DFT results

Li₂MgBeH₆ (P-1) by r2SCAN → conventional cell volume (20 atoms) 179.0 Å³